First-principles data

When a 2D slab of Cd2ClP (180°-twisted bilayer, Cd-on-Cl stacking) is calculated with SevenNet-0+D3(BJ) (machine-learned potential), the bilayer binding energy is 0.209 J m⁻².

When a 2D slab of AsBrZr (180°-twisted bilayer, As-on-Br stacking) is calculated with DFT-LDA, the bilayer binding energy is 0.135 J m⁻².

When a sheet of BiSbSeTe2 (two layers, parallel, Te over Se) is calculated with SevenNet-l3i5+D3(BJ) (machine-learned potential), the bilayer binding energy is 0.413 J m⁻².

When a sheet of Al2SeS (two layers, parallel, Se over S) is calculated with PBE+D3(BJ), the bilayer binding energy is 0.190 J m⁻².

When a 2D slab of PtSe2 (2L, parallel orientation, Se eclipsing Se) is calculated with PBE+D3(BJ), the bilayer binding energy is 0.291 J m⁻².

We ran PET-MAD-S 1.6+D3(BJ) (machine-learned potential) on a 2D slab of ordered In0.5Ga0.5Se (180°-twisted bilayer, Se-on-Ga stacking) and found that its bilayer binding energy is 0.294 J m⁻².

We ran PBE+D3(BJ) on a sheet of InGaS2 (two layers, turned 180°, S over In) and found that its bilayer binding energy is 0.281 J m⁻².

We ran MACE-MPA-0+D3(BJ) (machine-learned potential) on a sheet of SnS2 (two layers, turned 180°, S over S) and found that its bilayer binding energy is 0.207 J m⁻².

We ran PBE+D3(BJ) on a 2D slab of Sb2SeTe2 (parallel bilayer, Se over a deeper Te site of the adjacent layer) and found that its bilayer binding energy is 0.451 J m⁻².

When a 2D slab of ordered GaSe0.5S0.5 (bilayer, parallel stacking, S over Ga) is calculated with DFT-LDA, the bilayer binding energy is 0.144 J m⁻².

When a 2D slab of S2W (bilayer, 180° twist, S above a hollow site) is calculated with PBE+D3(BJ), the bilayer binding energy is 0.490 J m⁻².

When a 2D slab of MoSe2 (bilayer, parallel stacking, Se over Mo) is calculated with DFT-LDA, the bilayer binding energy is 0.211 J m⁻².